Computed values

formula  symmetry  system  functional  surface EA [eV]  observed
(101) strontium titanium trioxide surface  Imma  outermost layer O, subsurface Ti2O2, from the bulk band edges  HSE06  3.83  SrTiO3 (Pm-3m): surface electron affinity = 3.9 eV
IrP3O9  P-1  (01-1) surface, ending in O over P, from the bulk band edges  HSE06  4.16  -
(11-1) SnCdAg2Te3S surface  Cm  outermost layer Ag, subsurface Te, from the bulk band edges  HSE06  5.11  -
(110) CoSr2Ge2O7 surface  P-421m  outermost layer GeO, subsurface 2 O, from the bulk band edges  HSE06  2.31  -
SiAsTe3  R-3  (10-17) surface, ending in Te over Te (out of SiTe), Si (out of SiTe), As, Te and Te, from the bulk band edges  HSE06  4.01  -
SrAl4O7  Pmn21  (100) surface, ending in half a plane of SrO over Al, from the bulk band edges  HSE06  1.57  -
LiBC  P63/mmc  (11-20) surface, 5.5 Å film  r2SCAN  3.15  -
BiSeBr  Pnma  (001) surface, ending in Br over Bi, from the bulk band edges  HSE06  4.76  -